r2SCAN+rVV10 predicts that Y2BiP (R-3m) has a density of states at the Fermi energy including spin-orbit interaction of 0.19 per eV per atom.
r2SCAN+rVV10 predicts that KAg2PSe3S (Cm) has a CBM effective mass of 0.21 m0.
r2SCAN gives BaBi2O6 (P-31m) (T = 300 K) a lattice thermal conductivity κL of an individual 100 nm crystallite along the a axis of 3.6 W/(m K), a single-grain lattice thermal conductivity κl (b axis, 100 nm grain) of 3.6 W/(m K) and a lattice thermal conductivity along the c axis within a single 100 nm grain of 1.9 W/(m K).
r2SCAN+D3(BJ) predicts that a sheet of TaMoSe4 (Pmma) (4 ML) has a cleavage energy of 0.48 J/m².
r2SCAN gives LaGeTaO6 (P42nm) an average volume per atom of 12.6 Å³ per atom.
r2SCAN predicts that MgSnTeO6 (P-31c) has an average Bader volume of Mg of 5.2 Å3, an average Bader volume of Sn of 9.9 Å3, an average Bader volume of Te of 8.4 Å3 and an average Bader volume of O of 13.7 Å3.
r2SCAN gives Y2CoAu (Amm2) a Co-projected spin moment magnitude from a calculation with spin-orbit coupling of 1.48 μ_B.
HSE06 with spin–orbit coupling predicts that electrons in IrAsS (Pca21) has a Seebeck coefficient at 600 K and a carrier concentration of 1e+18 cm⁻³ of -525 μV K⁻¹, a Seebeck coefficient at 600 K and a carrier concentration of 1e+19 cm⁻³ of -328 μV K⁻¹, a Seebeck coefficient at 600 K and a carrier concentration of 1e+20 cm⁻³ of -149 μV K⁻¹ and a Seebeck coefficient at 600 K and a carrier concentration of 1e+21 cm⁻³ of -58 μV K⁻¹.
HSE06 gives Cu4ZrSe4 (I-42m) a calculated energy band gap of 2.52 eV.
r2SCAN gives InAlMoO6 (P42nm) (at 600 K) a lattice thermal conductivity (κl) along [100] of 4.2 W/(m K), a κph ∥ b of 4.2 W/(m K) and a lattice thermal conductivity along the c axis of 3.5 W/(m K).
r2SCAN predicts that ZrTi2N (Cmmm) has an E_f of -1.11 eV atom⁻¹.
r2SCAN+U gives BiVSbO6 (C2/c) an elastic constant C44 of 70.5 GPa, an elastic constant C55 of 72.4 GPa, an elastic constant C66 of 83.1 GPa, an elastic constant C15 of -25.3 GPa, an elastic constant C25 of 25.6 GPa and an elastic constant C35 of 4.8 GPa.
HSE06 gives Sr2ScRuO6 (Fm-3m) (remark: not the ground state) a ρ of 5.486 g/cm^3, a nearest-neighbor distance averaged over all atoms of 2.116 angstrom, a length of lattice vector a of 7.964 angstrom and an average distance from the Sr site to its 12 nearest neighbors of 2.817 angstrom.
r2SCAN predicts that CuFeCr4S8 (F-43m) has a calculated lowest direct bandgap of 0.63 eV.
r2SCAN gives Au4MoO4 (P-42m) an average volume per atom of 15.9 Å³ per atom.
PBEsol+DMFT at 600 K with a fixed double counting gives Ti3Mn4Al (P4/mmm) (double counting: fixed, bands: pbesol, kelvin: 600) a DMFT magnetic-ion character of the band-edge states (lesser of the two edge values, 0 if there is no gap or a broad band defines it) of 0.00 %.
r2SCAN+U shifted to the HSE06 gap gives La4Mn5Si4O22 (C2/m) a calculated optical absorption onset relative to Eg of 0.63 eV, an optical absorption edge at 10 μm⁻¹ (direct transitions only) of 3.35 eV, an absorption coefficient at 589 nm from direct transitions of 0.00 per μm and a maximum theoretical PV efficiency for a 0.5-micrometer-thick absorber (direct absorption only) of 5.6 %.
r2SCAN gives Ag2InAl (P4/mmm) a width of the hyperbolic region of 0.00 eV and an average interband contribution to Im(ε) in the 800–2500 nm range of 34.
HSE06 predicts that Al2NP(110) surface (Pmc21) (15.1 Å thick film) has a nearest-neighbor distance averaged over all atoms of 1.982 angstrom, a slab thickness between the outermost nuclei of 13.88 angstrom and a shortest interatomic distance d_min of 1.764 angstrom.
r2SCAN+U gives Li2FeW2O8 (P-1) a Vzz(W) of 23.7 ×10²¹ V/m² and a W-site field-gradient asymmetry parameter of 0.52.
HSE06 gives Ca2SiO4 (C2) a calculated energy band gap of 5.87 eV.
r2SCAN and HSE06 gives Cu2VO3(AsO4) (Cm) a static dielectric constant κ of 11.9.
r2SCAN with HSE06 band edges predicts that Mg on Be's site in Be2C (Fm-3m) (in the growth that favours it most) has a formation energy E_f of the defect with charge 0 for a Fermi level at the top of the valence band of 2.45 eV.
r2SCAN+rVV10 predicts that LiSn(NH2)3 (P21/c) has an elastic constant C11 of 24.0 GPa, an elastic constant C12 of 14.6 GPa, an elastic constant C13 of 11.5 GPa, an elastic constant C22 of 18.8 GPa, an elastic constant C23 of 9.0 GPa and an elastic constant C33 of 15.5 GPa.